{"compound": "Ti₃Pt₂Au", "space_group": "P4/mmm", "method": "PET-OMat-S (machine-learned potential)", "volume of the unit cell [Å³]": 98.12, "number of formula units Z": 1, "volume per atom [Å³]": 16.35}
{"compound": "Re₃Si₂Te₆", "space_group": "P3̄1c", "method": "PBEsol", "volume of the unit cell (Z = 2) [Å³]": 496.3}
{"compound": "TiWP₂", "space_group": "P3̄m1", "method": "MACE-MPA-0 (machine-learned potential)", "volume of the unit cell [Å³]": 57.73, "number of atoms in the cell": 4}
{"compound": "BaCu₂P₄", "space_group": "I4/mmm", "method": "r2SCAN+rVV10", "volume of the unit cell [Å³]": 262.4, "number of atoms in the cell": 14}
{"compound": "wurtz-kesterite Ag₂ZnSiS₄", "method": "MACE-MPA-0 (machine-learned potential)", "volume of the unit cell [Å³]": 343.6, "number of formula units Z": 2}
{"compound": "WAg", "space_group": "Pmma", "method": "PBE", "volume of the unit cell [Å³]": 66.42, "number of formula units Z": 2}
{"compound": "VMnH₄", "space_group": "P4/mmm", "method": "r2SCAN", "volume of the unit cell (Z = 1) [Å³]": 40.38, "volume per atom [Å³]": 6.730}
{"compound": "InGaPAs", "space_group": "Pmm2", "method": "PBEsol", "volume of the unit cell [Å³]": 95.76, "number of formula units Z": 1}